With r2SCAN, we obtain for ScZr2Ga6 in P6/mmm a free-carrier plasma energy without interband screening of 3.70 eV, a minimum unscreened plasma energy over polarizations of 3.14 eV, a lowest plasmon energy ħω_pl of 15.07 eV, an opaque-surface solar absorptance α_sol of 46 %, a luminous transmittance of a 10 nm thick film of 21 % and a hyperbolic bandwidth of 0.00 eV. Calculations on Zr5S8 in C2/m with r2SCAN yield a mean density of states in a window of roughly ±0.4 eV centred on EF of 0.400 states/eV per atom.